Ta3TiC4 (tantalum titanium carbide) (space group Cmmm, #65) by MS2 => unit cell volume 172.6 Å³, number of atoms in the cell 16, volume per atom 10.79 Å³